DFT results

Task: estimate the GGA-PBE result for Mg6InSn [P4/mmm].
Answer: unit cell volume (8 atoms) 181.6 Å³

Q: What does r2SCAN+D4 give for silicon diarsenide (SiAs2) [Pnma]?
A: The unit cell volume is 564.0 Å³ and the number of formula units Z is 8.

Task: estimate the GGA-PBEsol result for BeZn2STeSe [C2].
Answer: unit cell volume (24 atoms) 505.5 Å³

Task: estimate the r2SCAN+rVV10 result for c-indium sesquioxide.
Answer: unit cell volume (Z = 16) 1039 Å³

Q: What does HSE06 hybrid DFT give for Ac2Te3O12 [C2/c]?
A: The unit cell volume (Z = 4) is 1112 Å³ and the volume per atom is 16.36 Å³.

Task: estimate the r2SCAN+rVV10 result for PbLa2Te4 [I-42d].
Answer: unit cell volume 917.0 Å³ and number of formula units Z 4

Task: estimate the r2SCAN meta-GGA result for Sc7Pt2S2 [Imm2].
Answer: unit cell volume 433.2 Å³, number of atoms in the cell 22 and volume per atom 19.69 Å³

Q: What does r2SCAN meta-GGA give for Nb4SiTe4 [Pbam]?
A: The unit cell volume (Z = 4) is 1009 Å³.

Task: estimate the GGA-PBEsol result for antimony tritelluride (Sb2Te3) [Immm].
Answer: unit cell volume 611.9 Å³ and number of formula units Z 4

Task: estimate the r2SCAN meta-GGA result for Cd3Se2Te [P63mc].
Answer: unit cell volume 371.7 Å³, number of formula units Z 2 and volume per atom 30.97 Å³

Task: estimate the rev-vdW-DF2 result for Sc4As3P [Pm-3m].
Answer: unit cell volume 158.8 Å³, number of formula units Z 1 and volume per atom 19.85 Å³

Q: What does r2SCAN+rVV10 give for cubic lead hafnate?
A: The unit cell volume (5 atoms) is 69.39 Å³.

Q: What does r2SCAN+D4 give for B4SbAs3 [P-43m]?
A: The unit cell volume (8 atoms) is 117.0 Å³ and the volume per atom is 14.63 Å³.

Q: What does GGA-PBEsol give for AgIn2Sn2 [I4/mmm]?
A: The unit cell volume is 239.5 Å³ and the number of formula units Z is 2.

Task: estimate the SevenNet-0 (machine-learned potential) result for CuPt-type In0.5Ga0.5As.
Answer: unit cell volume (hexagonal axes) 321.1 Å³ and number of atoms in the cell 12

Q: What does GGA-PBEsol give for C15 CaPt2 [Fd-3m]?
A: The unit cell volume (Z = 8) is 439.5 Å³ and the volume per atom is 18.31 Å³.